Within DFT-r2SCAN, CsNiPtGe2 (C2) is found to have a unit cell volume (10 atoms) of 257.3 Å³ and a volume per atom of 25.73 Å³.

Within PET-OMat-S (machine-learned potential), HgPbS2 (Cm) is found to have a unit cell volume (Z = 4) of 490.4 Å³ and a volume per atom of 30.65 Å³.

4H-Cu (P63/mmc) was studied in CHGNet 0.3.0 (machine-learned potential), where its unit cell volume (4 atoms) equals 47.31 Å³ and its volume per atom equals 11.83 Å³.

V2MoOs (Fm-3m) was studied in SevenNet-l3i5 (machine-learned potential), where its unit cell volume equals 225.5 Å³ and its number of formula units Z equals 4.

Cd2GeTe4 (I-42m) was studied in DFT-PBEsol, where its unit cell volume (Z = 2) equals 473.5 Å³.

Mg2PdO3 (Immm) was studied in MACE-MPA-0 (machine-learned potential), where its unit cell volume (Z = 2) equals 123.6 Å³.

SnSi2 (I4/mmm) was studied in DFT-r2SCAN, where its unit cell volume equals 118.0 Å³, its number of formula units Z equals 2 and its volume per atom equals 19.66 Å³.

TaMo5 (P2/m) was studied in DFT (LDA), where its unit cell volume equals 92.66 Å³ and its number of atoms in the cell equals 6.

SrAuAl2 (Cmcm) was studied in DFT-r2SCAN, where its unit cell volume equals 367.7 Å³ and its number of formula units Z equals 4.

TiTaNb2 (P4mm) was studied in PET-OMat-S (machine-learned potential), where its unit cell volume (4 atoms) equals 71.90 Å³.

Within r²SCAN+rVV10, TiSn2O4 (P42/mbc) is found to have a unit cell volume (28 atoms) of 424.5 Å³.

Within WC, Nb3W2Al (P4/mmm) is found to have a unit cell volume (Z = 1) of 99.90 Å³.